Simulation summary

| Formula | Symmetry | Case | Method | Result |
|---|---|---|---|---|
| BiSnIn<sub>2</sub>Ni | No. 156 | - | DFT-HSE06 | lowest zone-center optical phonon frequency (negative if imaginary) 54.54 cm-1 |
| YHBrI | P63mc | -1% uniaxial strain along [0001] | rVV10 | lowest zone-center optical phonon frequency (negative if imaginary) 20.32 cm-1 |
| Hf2SnTiO8 | Cmm2 | - | SevenNet-0 (machine-learned potential) | lowest zone-center optical phonon frequency (negative if imaginary) 92.46 cm-1 |
| Ti2In | Cmcm | -2.25% biaxial strain in the (001) plane | DFT-PBEsol | lowest zone-center optical phonon frequency (negative if imaginary) 24.61 cm-1 |
| Sr<sub>4</sub>PBiO | No. 107 | - | DFT-r2SCAN | lowest zone-center optical phonon frequency (negative if imaginary) 57.67 cm-1; mean clamped-ion dielectric constant 7.166; average κ<sub>L</sub> at 300 K 1.389 W m⁻¹ K⁻¹; basal-plane (⊥ c) lattice thermal conductivity at T = 300 K 1.537 W m⁻¹ K⁻¹; c-axis lattice thermal conductivity at 300 K 1.092 W m⁻¹ K⁻¹; average lattice thermal conductivity of the isotopically pure crystal at 300 K 1.391 W m⁻¹ K⁻¹ |
| Sc<sub>2</sub>Te<sub>3</sub> | No. 148 | - | DFT-PBEsol | lowest zone-center optical phonon frequency (negative if imaginary) 72.37 cm-1 |
| Al<sub>2</sub>Se<sub>5</sub> | No. 87 | - | PET-MAD-S 1.6 (machine-learned potential) | lowest zone-center optical phonon frequency (negative if imaginary) 101.0 cm-1 |
| B<sub>2</sub>PAs | No. 122 | uniaxial ε_[110] = -4.5%, ε<sub>⊥</sub> = 0 | DFT-r2SCAN | lowest zone-center optical phonon frequency (negative if imaginary) 223.9 cm-1 |
| SnAu | No. 62 | - | HISS | lowest zone-center optical phonon frequency (negative if imaginary) 44.62 cm-1 |
| L10 IrNb | - | uniaxial strain ε = -0.5% along [100] | DFT-HSE06 | lowest zone-center optical phonon frequency (negative if imaginary) 150.5 cm-1 |
| LiMgHgSb | F-43m | - | PET-OMat-S (machine-learned potential) | lowest zone-center optical phonon frequency (negative if imaginary) 66.20 cm-1 |
| Ba2Ga3Si | P6/mmm | -1% biaxial strain in the (11-20) plane | DFT-PBEsol | lowest zone-center optical phonon frequency (negative if imaginary) 62.47 cm-1 |
| MgSiO3 post-perovskite | Cmcm | +1.12% shear strain between [010] and [100] | DFT-PBEsol | lowest zone-center optical phonon frequency (negative if imaginary) 206.2 cm-1 |
| Al<sub>2</sub>Ga<sub>2</sub>BN<sub>5</sub> | No. 44 | - | DFT-PBEsol | lowest zone-center optical phonon frequency (negative if imaginary) 122.5 cm-1; mean clamped-ion dielectric constant 5.212; zero-frequency electronic refractive index (directional average) 2.283 |
| HgCd<sub>2</sub>MgTe<sub>4</sub> | No. 111 | under an applied pressure of 2 GPa | DFT (LDA) | lowest zone-center optical phonon frequency (negative if imaginary) 15.10 cm-1 |
| Mg<sub>2</sub>Ba<sub>2</sub>P<sub>2</sub>O | No. 139 | - | MACE-MPA-0 (machine-learned potential) | lowest zone-center optical phonon frequency (negative if imaginary) 74.15 cm-1 |